DFT results

tetragonal Ba3 Hf2 O7 in I4/mmm, temperature: 900, bands: hse06, doping: 19 by Boltzmann transport at a constant relaxation time (r2SCAN's bands fitted to HSE06's, with spin-orbit coupling) -> Seebeck coefficient with 10¹⁹ electrons per cm³ at 900 K from the bands alone -499 μV/K, conductivity mass with 10¹⁹ electrons per cm³ at 900 K 0.95 mₑ, complexity factor with 10¹⁹ electrons per cm³ at 900 K 2.2, peak power factor with electrons at 900 K for 10 fs 48.2 μW/(cm K²), peak power factor with electrons at 900 K for 10 fs along the best axis 65.9 μW/(cm K²), ratio of the best axis's peak power factor with electrons at 900 K to the worst axis's at that doping 5.1